Simulation summary

Crystal  Space group  Theory  Remark  Result
La$_2$SI$_2$  No. 166  r²SCAN+rVV10  -  volume of the conventional unit cell (hexagonal axes) 510.7 Å³; number of atoms in the cell 15
ZnSiN$_2$  No. 26  DFT-r2SCAN  -  volume of the conventional unit cell 82.00 Å³; number of atoms in the cell 8
LaTi2SnC  P4/mmm  DFT-PBEsol  -  volume of the conventional unit cell (Z = 1) 96.01 Å³; volume per atom 19.20 Å³
Sn$_3$GeSi$_2$  No. 119  SOGGA  -  volume of the conventional unit cell (12 atoms) 325.7 Å³; volume per atom 27.14 Å³
CaY$_2$AlO  No. 123  DFT-PBEsol  -  volume of the conventional unit cell (Z = 1) 103.5 Å³; volume per atom 20.69 Å³
UIr3  Pm-3m  PET-OMat-S (machine-learned potential)  -  volume of the conventional unit cell (Z = 1) 66.29 Å³
Ag$_2$CdI$_4$  No. 111  WC  -  volume of the conventional unit cell (Z = 1) 254.6 Å³
ordered Sc$_{0.5}$Ga$_{0.5}$N  No. 115  DFT-PBE  -  volume of the conventional unit cell (4 atoms) 52.94 Å³; volume per atom 13.24 Å³
YCd$_2$  No. 191  DFT-r2SCAN  -  volume of the conventional unit cell (3 atoms) 72.93 Å³
CoNiZnSn  P4mm  DFT-PBE  -  volume of the conventional unit cell 55.50 Å³; number of formula units Z 1
Co$_2$Al$_2$Sn  No. 164  r²SCAN-L  -  volume of the conventional unit cell (Z = 1) 73.96 Å³
LiAu2SbS4  I-4  DFT-PBEsol  -  volume of the conventional unit cell 358.0 Å³; number of atoms in the cell 16
ZrGe2O6  P-31m  DFT-r2SCAN  -  volume of the conventional unit cell 94.05 Å³; number of atoms in the cell 9
TaCo$_2$B$_4$  No. 115  DFT-r2SCAN  -  volume of the conventional unit cell (7 atoms) 58.52 Å³
zircon-type LuVO$_4$  No. 141  DFT-PBEsol  -  volume of the conventional unit cell (Z = 4) 304.7 Å³
KInMo$_2$O$_8$  No. 164  rMS-RPBEl  -  volume of the conventional unit cell (12 atoms) 239.3 Å³
Y$_6$Ru$_4$AgAu  No. 139  DFT-r2SCAN  -  volume of the conventional unit cell (Z = 2) 499.5 Å³; volume per atom 20.81 Å³
TaVAu$_6$  No. 65  DFT (LDA)  -  volume of the conventional unit cell 260.3 Å³; number of atoms in the cell 16; volume per atom 16.27 Å³
Ta$_3$Se$_4$  No. 176  DFT-r2SCAN  -  volume of the conventional unit cell (Z = 2) 304.2 Å³
CdNi$_2$O$_5$  No. 2  r²SCAN+U  -  volume of the conventional unit cell 172.3 Å³; number of formula units Z 2
PdAuAg2Bi6  P2  DFT-r2SCAN  -  volume of the conventional unit cell 266.1 Å³; number of formula units Z 1
TlAgMnSnI$_6$  No. 146  DFT-PBEsol  -  volume of the conventional unit cell (hexagonal axes) 1074 Å³; number of formula units Z 3
HgZn$_2$S$_3$  No. 4  DFT-HSE06  -  volume of the conventional unit cell (12 atoms) 261.5 Å³
PdF$_4$  No. 65  r²SCAN+rVV10  -  volume of the conventional unit cell (10 atoms) 116.4 Å³; volume per atom 11.64 Å³
LaAu4Ga3  P4/mmm  TM  doubtful: the cell isn't fully relaxed  volume of the conventional unit cell (8 atoms) 156.7 Å³
Cd$_4$SeS$_3$  No. 215  DFT-r2SCAN  -  volume of the conventional unit cell 210.8 Å³; number of formula units Z 1
RbLuSn2Se6  P1  r²SCAN+rVV10  -  volume of the conventional unit cell 315.3 Å³; number of atoms in the cell 10; volume per atom 31.53 Å³
ScBi$_2$SbTe$_6$  No. 160  PET-OMAD-S+D3(BJ) (machine-learned potential)  -  volume of the conventional unit cell (hexagonal axes, Z = 3) 896.0 Å³
Co$_2$NiSi$_6$  No. 164  DFT-PBE  -  volume of the conventional unit cell 116.5 Å³; number of formula units Z 1
Sn$_3$Ge$_3$Si$_2$  No. 156  SevenNet-l3i5 (machine-learned potential)  -  volume of the conventional unit cell 216.5 Å³; number of formula units Z 1
Zr$_2$Rh$_4$Ga$_3$  No. 12  DFT-r2SCAN  -  volume of the conventional unit cell (18 atoms) 280.3 Å³; volume per atom 15.57 Å³
MnBe$_2$P$_2$  No. 164  r²SCANh  -  volume of the conventional unit cell 69.85 Å³; number of atoms in the cell 5; volume per atom 13.97 Å³